Calculated properties

compound & space group & system & method & remark & conduction-band effective mass [m₀] & experimental value \\
\hline
NaCl-type sodium iodide & - & - & DFT-PBEsol & - & 0.26 & - \\
cubic trilithium antimonide & - & +1.6% biaxial strain in the (001) plane & DFT-r2SCAN & doubtful: the differences between the cells may be largely numerical noise or rounding & 0.36 & - \\
Al2ScInN4 & P4mm & - & DFT-PBEsol & doubtful & 0.26 & - \\
InSc₂AlN₄ & P-4m2, No. 115 & -0.75% biaxial strain in the (001) plane & DFT-PBEsol & - & 0.31 & - \\
Sn3GeO4 & Cm & - & rev-vdW-DF2 & - & 0.34 & - \\
ZnAl2Se4 & I-4 & - & rev-vdW-DF2 & - & 0.18 & - \\
C & Fd-3m & +1% biaxial strain in the (001) plane & GFN1-xTB (tight binding) & - & 0.38 & unstrained C (diamond, Fd-3m): electron mass 0.386 m_e (single crystal, conductivity, time-resolved cyclotron resonance) \\
rocksalt strontium monoselenide & - & - & DFT-PBEsol & - & 0.37 & - \\
Li₂SiN₂ & I4/mmm, No. 139 & - & DFT-r2SCAN & - & 0.38 & - \\
calcia & - & +3.6% biaxial strain in the (001) plane, other dimensions held & DFT-PBEsol & - & 0.57 & unstrained CaO (phase not stated): electron mass 0.68 m_e (700 to 800 K, polaron, Hall mobility) \\
3C-carborundum & - & -3.6% biaxial strain in the (001) plane & DFT-PBEsol & - & 0.29 & unstrained SiC (zincblende, F-43m): electron mass 0.31 m_e \\
InGaAlN₃ & P3m1, No. 156 & - & DFT (LDA) & - & 0.14 & - \\